1. HfTiTe (space group P4/nmm, #129): r2SCAN+D4 conventional cell volume 140.1 Å³, number of formula units Z 2
2. Mg₄Au₃Sn (space group R3̄m, #166): DFT (r2SCAN) conventional cell volume (hexagonal axes, Z = 3) 448.4 Å³
3. tetragonal bilayer strontium ruthenate: DFT (r2SCAN) conventional cell volume (24 atoms) 315.1 Å³, volume per atom 13.13 Å³
4. WMo₃Te₈ (space group P6̄m2, #187): rVV10 conventional cell volume 320.9 Å³, number of formula units Z 1
5. RbCu₂VS₄ (space group Ama2, #40): PBE0 conventional cell volume 760.3 Å³, number of formula units Z 4
6. Ag₂NiFeF₇ (space group Imma, #74): r2SCAN+U conventional cell volume 580.8 Å³, number of atoms in the cell 44
7. pyroxene CaMnGe₂O₆: r2SCAN+U conventional cell volume 497.2 Å³, number of formula units Z 4
8. Zn₆Mn₅Ge₃N₁₄ (space group R3, #146): DFT (r2SCAN) conventional cell volume (hexagonal axes, 84 atoms) 955.9 Å³
9. Sc2TaPt3 (space group Immm): HISS conventional cell volume (12 atoms) 217.1 Å³
10. Pd8Sn2Bi (space group C2/m): DFT-PBEsol conventional cell volume 363.7 Å³, number of atoms in the cell 22
11. KNaLiTlF6 (space group P21): DFT (r2SCAN) conventional cell volume 288.8 Å³, number of formula units Z 2
12. Nb₇Au (space group P4/mmm, #123): hybrid DFT (HSE06) conventional cell volume 141.8 Å³, number of atoms in the cell 8
13. KLiTa2O6 (space group Pmm2): DFT (LDA) conventional cell volume 123.1 Å³, number of formula units Z 1
14. Zr2WMoAl12 (space group Pmmm): DFT-PBEsol conventional cell volume 255.1 Å³, number of atoms in the cell 16, volume per atom 15.95 Å³
15. La3Rh2Zn9 (space group Immm): DFT (r2SCAN) conventional cell volume 527.2 Å³, number of formula units Z 2
16. TlCrOsO6 (space group P312): DFT (r2SCAN) conventional cell volume 107.3 Å³, number of formula units Z 1